{"formula": "MnP-type nickel monosilicide", "xc": "DFT (r2SCAN)", "first-shell Si bond distance (max.) [Å]": 2.648}